Computed values

Compound	Symmetry	Case	Functional	Result
monoclinic Y6Bi2SbTe3	C2/m	(001)-oriented surface, outermost layer half a plane of Bi, subsurface Y	r2SCAN+rVV10	mean surface energy γ 1.17 J/m2; isotropic part of the mean tensile surface stress 0.9 N/m
orthorhombic La4RuGa3	Pmm2	-	r2SCAN meta-GGA	product of resistivity and electron mean free path along the least favourable axis 34.9 ×10⁻¹⁶ Ω m²; degree of transport spin polarisation 0.0 %